DFT results

With r2SCAN+rVV10, we obtain for orthorhombic TcP₃(100) deposited on InSe(0001) (P6̄m2) a work of separation of 0.27 J/m², a shortest distance across of 3.22 Å and an interface dipole of 0.10 eV.
With HSE06, we obtain for ordered W₀.₇₅Mo₀.₂₅Se₀.₅Te₁.₅ in P3m1, trigonal a calculated widest gap near the Fermi level of 0.705 eV and a calculated gap between filled and empty levels of 0.705 eV.
Calculations on orthorhombic ZnSnN2 in Pna21 (temperature: 300, grain: 20) with Boltzmann equation in r2SCAN yield a mean lattice thermal conductivity at 300 K by the Boltzmann equation in r2SCAN of 45.62 W/(m K), a lattice thermal conductivity in its worst direction at 300 K by the Boltzmann equation in r2SCAN of 44.58 W/(m K), a ratio of the best direction's lattice thermal conductivity to the worst's at 300 K by the Boltzmann equation in r2SCAN of 1.05, a mean width of the phonons, as a share of their frequency, at 300 K by the Boltzmann equation in r2SCAN of 0.40 %, a share of the lattice thermal conductivity that is tunnelling between modes at 300 K by the Boltzmann equation in r2SCAN of 0.00 % and a mean lattice thermal conductivity in r2SCAN at 300 K in grains of 20 nm of 7.3 W/(m K).
Calculations on Pd₇Ga₂Sn in I4/mmm, tetragonal with r2SCAN yield a reflectance (450 nm) of 56 %, a reflectance (550 nm) of 58 %, a reflectance (633 nm) of 59 % and a reflectance (650 nm) of 60 %.
Calculations on CaHfV₂O₈ in I4̄m2, tetragonal with r2SCAN yield an isochoric specific heat at 298 K of 0.488 J/(g K).
With r2SCAN, we obtain for Y2ScRu2 in Immm a states at the Fermi level of 0.67 per eV per atom.
Calculations on Ga₃AsSe₃ in R3m, rhombohedral with r2SCAN yield an electronic permittivity by r2SCAN of 8.65.
With HSE06+D3, we obtain for ordered InSb₀.₇₅As₀.₂₅ in P4̄3m, cubic a volume of 31.8 Å³ per atom.
With r2SCAN, we obtain for ordered In₀.₅Ga₁.₅O₃ in Cm, monoclinic (temperature: 600 K) a median free path (heat carriers) of 4.2 nm, a median speed (heat carriers) of 2.7 km/s and a median lifetime (heat carriers) of 1.8 ps.
Calculations on cubic LaB₆(111) deposited on trigonal GaAsO₄(0001) with r2SCAN+rVV10 yield a shortest distance across of 1.54 Å and an interface dipole of -1.10 eV.
Calculations on Ti₂Ni₂InBi in I4̄2d, tetragonal with r2SCAN shifted to the HSE06 gap yield a refractive index at long wavelengths of 4.91, an electronic permittivity of 24.1, a refractive index at 589 nm of 4.40, a birefringence at long wavelengths of 0.013, a birefringence at 589 nm of 0.114 and an onset of direct absorption at 1 per μm of 0.88 eV.
With r2SCAN, we obtain for Sc₂ZrCu₄Ge₄ in Immm, orthorhombic a states at the Fermi level of 0.27 per eV per atom.
With r2SCAN, we obtain for LaPd₄Sn₁₂ in Im3̄, cubic an absorption of a small sphere in water (400 to 700 nm) of 12 μm²/μm³ and an absorption of a small sphere in water (700 to 1350 nm) of 3.8 μm²/μm³.
Calculations on Mg2La2Pd in I4/mmm with PET-OMAD-S (machine-learned potential) yield a lowest optical phonon at the zone centre (negative if imaginary) of 53.61 cm⁻¹.
With r2SCAN, we obtain for KS₂O₃ in Cc, monoclinic a nearest neighbours (S–O) of 1.45 Å, a nearest neighbours (S–S) of 2.01 Å and a nearest neighbours (K–O) of 2.63 Å.
With r2SCAN + SOC, we obtain for hole-type charge carriers in delafossite CuRhO₂ (remark: The undoped crystal's own electrons and holes change the coefficient by 10 μV/K or more up to 10¹⁹ per cm³ at 900 K, and the second set's often at heavier doping and lower temperature too. Those values, of which some even have their sign reversed, hang on the gap, and on giving electrons and holes the same relaxation time. r2SCAN usually makes a gap too narrow. HSE06 gives these bands a gap of 2.26 eV) a highest power factor over relaxation time (300 K) of 26 ×10¹⁰ W/(m K² s), a highest power factor over relaxation time (600 K) of 51 ×10¹⁰ W/(m K² s) and a highest power factor over relaxation time (900 K) of 66 ×10¹⁰ W/(m K² s).